DFT results

| compound | space group | case | functional | remark | result |
|---|---|---|---|---|---|
| K<sub>2</sub>PbI<sub>4</sub> | Imma, #74 | - | DFT-PBEsol | - | reciprocal of the direction-averaged inverse hole effective mass 1.467 m_0; G<sub>VRH</sub> 7.80 GPa; Hill Young's modulus E<sub>H</sub> 20.09 GPa; Voigt-Reuss-Hill Poisson ratio ν<sub>VRH</sub> 0.288; polycrystalline longitudinal sound velocity 2.406 km s⁻¹ |
| Pb<sub>2</sub>ZnWO<sub>6</sub> (lead zinc tungstate) | Fm-3m, #225 | - | TASK | doubtful | reciprocal of the direction-averaged inverse hole effective mass 0.744 m_0 |
| NaPSe<sub>3</sub> | P-1, #2 | - | r2SCAN-L | - | reciprocal of the direction-averaged inverse hole effective mass 0.677 m_0 |
| CO<sub>2</sub> (carbon dioxide) | P4<sub>2</sub>/mnm, #136 | P = 1.5 GPa | DFT (LDA) | doubtful | reciprocal of the direction-averaged inverse hole effective mass 2.323 m_0 |
| ordered Cs<sub>0.5</sub>K<sub>0.5</sub>MgSb<sub>0.75</sub>As<sub>0.25</sub> | I4mm, #107 | - | DFT-r2SCAN | - | reciprocal of the direction-averaged inverse hole effective mass 0.560 m_0; G<sub>VRH</sub> 11.96 GPa; Hill Young's modulus E<sub>H</sub> 29.82 GPa; elastic stiffness coefficient c<sub>11</sub> 52.43 GPa; elastic stiffness coefficient c<sub>12</sub> 7.84 GPa |
| PbAg<sub>2</sub>S<sub>2</sub> | P-3m1, #164 | - | DFT-r2SCAN | - | reciprocal of the direction-averaged inverse hole effective mass 0.897 m_0 |
| BaInGaO<sub>4</sub> | Imma, #74 | - | PBEsol+D3 | doubtful | reciprocal of the direction-averaged inverse hole effective mass 2.422 m_0 |
| Ba<sub>2</sub>In<sub>2</sub>O<sub>5</sub> (barium indate) | P2<sub>1</sub>/c, #14 | - | DFT (LDA) | - | reciprocal of the direction-averaged inverse hole effective mass 1.862 m_0 |
| C<sub>12</sub>H<sub>12</sub>N<sub>2</sub>Te<sub>2</sub> | P-1, #2 | - | rVV10 | - | reciprocal of the direction-averaged inverse hole effective mass 1.099 m_0 |
| In<sub>6</sub>P<sub>3</sub>As<sub>2</sub>Sb | Pmm2, #25 | - | DFT-r2SCAN | doubtful: the gap is so narrow that the bands may be inverted | reciprocal of the direction-averaged inverse hole effective mass 0.071 m_0 |
| RbNaTeBr<sub>4</sub>Cl<sub>2</sub> | C2, #5 | - | DFT-PBEsol | doubtful | reciprocal of the direction-averaged inverse hole effective mass 5.976 m_0 |
| LiScAuGa | F-43m, #216 | - | TASK | - | reciprocal of the direction-averaged inverse hole effective mass 0.344 m_0 |
| C<sub>7</sub>H<sub>8</sub>N<sub>4</sub>Te | P2<sub>1</sub>, #4 | biaxially strained by -3% in the (010) plane, cell otherwise fixed | r2SCAN+D3(BJ) | doubtful | reciprocal of the direction-averaged inverse hole effective mass 3.333 m_0 |
| ScLuO3 | R-3c | on the lattice of YLuO3 | DFT-r2SCAN | - | reciprocal of the direction-averaged inverse hole effective mass 0.848 m_0 |
| Cs2AgCl | P4/mmm | - | DFT-PBEsol | - | reciprocal of the direction-averaged inverse hole effective mass 0.305 m_0; G<sub>VRH</sub> 8.83 GPa; Hill Young's modulus E<sub>H</sub> 21.87 GPa; elastic stiffness coefficient c<sub>11</sub> 24.06 GPa; elastic stiffness coefficient c<sub>12</sub> 7.90 GPa |
| Ca<sub>3</sub>Hf<sub>2</sub>ZrO<sub>9</sub> | Cmmm, #65 | - | DFT-r2SCAN | doubtful | reciprocal of the direction-averaged inverse hole effective mass 1.350 m_0 |